{"formula": "Ba2ScTaO6", "sg": "P4/mmm", "xc": "DFT (PBEsol)", "unit-cell volume (10 atoms) [Å³]": 137.7}